First-principles data

HSE06 predicts that Cd vacancy in CdZnTe2 (Cm) (site 2a at 0.24 0 0.74) has a trap level E<sub>t</sub> − E<sub>v</sub> (+2/0) of 0.23 eV, a trap depth E<sub>c</sub> − E<sub>t</sub> (+2/0) of 1.60 eV, a trap level E<sub>t</sub> − E<sub>v</sub> (0/−1) of 0.31 eV, a trap depth E<sub>c</sub> − E<sub>t</sub> (0/−1) of 1.52 eV, a trap level E<sub>t</sub> − E<sub>v</sub> (−1/−2) of 0.65 eV and a trap depth E<sub>c</sub> − E<sub>t</sub> (−1/−2) of 1.18 eV. HSE06 gives N replacing Se in ordered Cd<sub>0.5</sub>Zn<sub>0.5</sub>Se (Pmn2<sub>1</sub>) (Wyckoff position 2a (0, 0.44, 0.13)) a trap level E<sub>t</sub> − E<sub>v</sub> (0/−1) of 0.07 eV and a trap depth E<sub>c</sub> − E<sub>t</sub> (0/−1) of 1.78 eV. HSE06 predicts that Li on Ga's site next to Li on Ga's site in beta-Ga2O3 (C2/m) (remark: Li_Ga–Li_Ga(-4) may not be converged) has a trap level E<sub>t</sub> − E<sub>v</sub> (−3/−4) of 2.97 eV and a trap depth E<sub>c</sub> − E<sub>t</sub> (−3/−4) of 1.22 eV. r2SCAN with HSE06 band edges predicts that F on O's site in BiVO4 (Pbcn) (site 8d at 0.15 0.31 0.04) has a trap level E<sub>t</sub> − E<sub>v</sub> (+1/0) of 2.54 eV and a trap depth E<sub>c</sub> − E<sub>t</sub> (+1/0) of 1.19 eV. r2SCAN with HSE06 band edges gives an Y vacancy defect in Y<sub>6</sub>MoO<sub>12</sub> (R-3) (remark: further charges may be stable) a trap level E<sub>t</sub> − E<sub>v</sub> (+1/−2) of 1.58 eV, a trap depth E<sub>c</sub> − E<sub>t</sub> (+1/−2) of 2.07 eV, a trap level E<sub>t</sub> − E<sub>v</sub> (−2/−3) of 1.69 eV and a trap depth E<sub>c</sub> − E<sub>t</sub> (−2/−3) of 1.95 eV. HSE06 predicts that the H interstitial in ordered Cd<sub>0.25</sub>Zn<sub>0.75</sub>Se (P-4m2) has a trap level E<sub>t</sub> − E<sub>v</sub> (+1/−1) of 1.66 eV and a trap depth E<sub>c</sub> − E<sub>t</sub> (+1/−1) of 0.44 eV. HSE06 predicts that Nd on Sr's site in SrSnO3 (Cmcm) (remark: 4f levels left out) has a trap level E<sub>t</sub> − E<sub>v</sub> (+1/0) of 4.09 eV and a trap depth E<sub>c</sub> − E<sub>t</sub> (+1/0) of 0.03 eV. r²SCAN predicts that La replacing Zr in baddeleyite (zirconium dioxide) (remark: the host may rearrange around La_Zr(+1)) has a trap level E<sub>t</sub> − E<sub>v</sub> (+1/0) of -0.12 eV. r2SCAN with HSE06 band edges gives the H interstitial in YScO<sub>3</sub> (yttrium scandate) (Ibca) a trap level E<sub>t</sub> − E<sub>v</sub> (+1/−1) of 3.58 eV and a trap depth E<sub>c</sub> − E<sub>t</sub> (+1/−1) of 2.03 eV. r2SCAN with HSE06 band edges predicts that Se replacing P in Sr<sub>3</sub>P<sub>14</sub> (P2<sub>1</sub>/c) (4e (0.43, 0.55, 0.82)) (remark: further charges may be stable) has a trap level E<sub>t</sub> − E<sub>v</sub> (+1/0) of 1.56 eV, a trap depth E<sub>c</sub> − E<sub>t</sub> (+1/0) of 0.98 eV, a trap level E<sub>t</sub> − E<sub>v</sub> (0/−1) of 1.80 eV and a trap depth E<sub>c</sub> − E<sub>t</sub> (0/−1) of 0.74 eV. HSE06 gives the H interstitial in In<sub>2</sub>TiO<sub>5</sub> (indium titanate) (Pnma) a trap level E<sub>t</sub> − E<sub>v</sub> (+1/0) of 3.69 eV and a trap depth E<sub>c</sub> − E<sub>t</sub> (+1/0) of 0.00 eV. HSE06 gives the H interstitial in SrMg<sub>2</sub>As<sub>2</sub> (P-3m1) a trap level E<sub>t</sub> − E<sub>v</sub> (+1/−1) of 0.90 eV and a trap depth E<sub>c</sub> − E<sub>t</sub> (+1/−1) of 1.05 eV.